Task: estimate the r2SCAN result for ReNdBaN4 in P2_1/m.
Answer: cell volume V 257.7 Å³ and number of formula units Z 2